Al$_{5}$InSr$_{2}$Ba$_{3}$ (P-6m2)
functional: r2SCAN
magnetization: 0.020 T
spin polarization at E$_{F}$: -14 %

Cr$_{2}$ScMnSe$_{6}$ (R3)
functional: r2SCAN
magnetization: 0.55 T
spin polarization at E$_{F}$: 100 %

CrMn$_{2}$O$_{5}$ (P2/c)
functional: r2SCAN+U
magnetization: 1.46 T

AuCo$_{8}$Zr$_{3}$ (P3m1)
functional: r2SCAN
magnetization: 0.73 T
spin polarization at E$_{F}$: -43 %

Fe$_{17}$La$_{2}$C$_{2}$ (C2/m)
functional: r2SCAN
magnetization: 1.71 T
spin polarization at E$_{F}$: -11 %

ZnMgYCa (P4mm)
functional: r2SCAN
magnetization: 0.045 T
spin polarization at E$_{F}$: 0.0 %

Al$_{2}$MoV$_{5}$ (P-4m2)
functional: r2SCAN
magnetization: 0.29 T
spin polarization at E$_{F}$: -35 %

WSrNa$_{2}$F$_{8}$ (Pmmm)
functional: r2SCAN+U
magnetization: 0.15 T

NiMg$_{30}$CuO$_{32}$ (P4/mmm)
functional: r2SCAN+U
magnetization: 0.020 T

PuLaCs$_{2}$S$_{4}$ (P2/m)
functional: r2SCAN+rVV10
magnetization: 0.23 T

Zn$_{2}$AgSr$_{3}$Ba$_{3}$ (P-62m)
functional: r2SCAN
magnetization: 0.009 T
spin polarization at E$_{F}$: 4 %

Rh5Pd2Pt5 (C2/m)
functional: r2SCAN
magnetization: 0.45 T
spin polarization at E$_{F}$: 17 %

AlZnHfSc (P4mm)
functional: r2SCAN
magnetization: 0.022 T
spin polarization at E$_{F}$: 25 %

WV$_{2}$Br$_{12}$ (C2/m)
functional: r2SCAN+U+rVV10
magnetization: 0.11 T

Ti3Ni2IrAl3 (P-62m)
functional: r2SCAN
magnetization: 0.15 T
spin polarization at E$_{F}$: 38 %

FeNbP$_{2}$ (Pnma)
functional: r2SCAN
magnetization: 0.38 T
spin polarization at E$_{F}$: -37 %